[dielectric-dependent PBE0] interface between a-La₀.₇Ta₀.₃O₁.₈ and 4H-SiC (remark: a learned potential made the glass): theoretical Eg of the dielectric = 5.670 eV
[dielectric-dependent PBE0] amorphous Ti0.9Sn0.1O1.71N0.19 on GaN (remark: a learned potential made the glass): theoretical Eg of the dielectric = 3.808 eV
[dielectric-dependent PBE0] interface between a-Hf₀.₇Nb₀.₃O₁.₅₆N₀.₃₉ and GaN (remark: a learned potential made the glass): theoretical Eg of the dielectric = 4.106 eV
[dielectric-dependent PBE0] interface between a-Al₂Hf₂O₇ and GaAs (remark: a learned potential made the glass; this method failed its lab check): theoretical Eg of the dielectric = 6.642 eV
[dielectric-dependent PBE0] amorphous La0.6Lu0.4O1.5 on monolayer MoS2 (remark: a learned potential made the glass; this method failed its lab check): theoretical Eg of the dielectric = 5.245 eV
[dielectric-dependent PBE0] amorphous Ga0.9La0.1O1.09N0.27 on 4H-SiC (remark: a learned potential made the glass): theoretical Eg of the dielectric = 4.017 eV
[dielectric-dependent PBE0] interface between a-Al₀.₉Sn₀.₁O₀.₉₄N₀.₄ and GaN (remark: a learned potential made the glass): theoretical Eg of the dielectric = 4.395 eV
[dielectric-dependent PBE0] interface between a-Al₀.₉Sn₀.₁O₁.₅₅ and 4H-SiC (remark: a learned potential made the glass): theoretical Eg of the dielectric = 6.028 eV
[dielectric-dependent PBE0] interface between a-La₀.₈Be₀.₂O₁.₀₂N₀.₂₅ and WS₂ monolayer (remark: a learned potential made the glass; this method failed its lab check): theoretical Eg of the dielectric = 3.523 eV
[dielectric-dependent PBE0] amorphous Al0.6Ho0.4O1.5 on GaN (remark: a learned potential made the glass; 4f levels left out): theoretical Eg of the dielectric = 6.50 eV
[dielectric-dependent PBE0] interface between a-Si₀.₆Zr₀.₄O₁.₂₂N₀.₅₂ and 4H-SiC (remark: a learned potential made the glass): theoretical Eg of the dielectric = 5.307 eV
[dielectric-dependent PBE0] interface between a-Al₀.₈Hf₀.₂O₁.₆ and MoSe₂ monolayer (remark: a learned potential made the glass; this method failed its lab check): theoretical Eg of the dielectric = 7.077 eV
[dielectric-dependent PBE0] interface between a-Hf₀.₇Sm₀.₃O₁.₈₅ and GaN (remark: a learned potential made the glass; 4f levels left out): theoretical Eg of the dielectric = 6.038 eV
[dielectric-dependent PBE0] interface between a-Al₀.₆Ti₀.₄O₁.₇ and GaSb (remark: a learned potential made the glass; this method failed its lab check): theoretical Eg of the dielectric = 5.853 eV
[dielectric-dependent PBE0] amorphous Hf0.8Zr0.2O2 on 4H-SiC (remark: a learned potential made the glass): theoretical Eg of the dielectric = 6.065 eV
[dielectric-dependent PBE0] interface between a-Hf₀.₈La₀.₂O₁.₃₈N₀.₃₅ and 4H-SiC (remark: a learned potential made the glass): theoretical Eg of the dielectric = 4.651 eV